Computed values

With AM05, we obtain for the (11-20) surface of Pt2SnBi (P-6m2) (4.2-Å-thick slab) a theoretical energy band gap of 0.00 eV.
With r2SCAN+rVV10, we obtain for the (100) surface of Zn4TeSe3 (P-43m) (ending in half a plane of Zn over 2 Se, from the bulk band edges) a valence band maximum below the vacuum level of 5.52 eV.
Calculations on an Ag(001)/ZnWO4(010) stack with r2SCAN+rVV10 yield a film–substrate separation of 2.23 angstrom.
Calculations on spinel manganese ferrite (Fd-3m) (evaluated at temperature T = 600 K) with r2SCAN+U yield a median mean free path of heat-carrying phonons of 50 nm, a median heat-carrier speed of 3.6 km/s and a median phonon scattering time for heat-carrying modes of 12 ps.
With r2SCAN meta-GGA, we obtain for Y4MnOSe6 (P63mc) (evaluated at temperature T = 300 K) a median mean free path of heat-carrying phonons of 4.5 nm, a median heat-carrier speed of 2.1 km/s and a median phonon scattering time for heat-carrying modes of 1.6 ps.
With G0W0+BSE, we obtain for tetragonal lead titanate (P4mm) (under biaxial strain of +1% in the (110) plane) an exciton binding energy (lowest direct state) of 0.339 eV and a 589 nm refractive index with excitonic contributions included of 2.407. When unstrained PbTiO3 (tetragonal, P4mm) is measured, the refractive index is 2.75 (at 589 nm).
Calculations on ScAlTeO6 (P-31c) (evaluated at temperature T = 600 K) with r2SCAN meta-GGA yield an a-axis phonon thermal conductivity κ_ph of 6.7 W m⁻¹ K⁻¹, a b-axis lattice thermal conductivity of 6.7 W m⁻¹ K⁻¹ and a phonon thermal conductivity parallel to c of 5.0 W m⁻¹ K⁻¹.
Calculations on NiRuCu3 (Imm2) with SCAN+rVV10 yield an average DOS within approximately ±0.2 eV of the Fermi level of 0.869 states/eV per atom.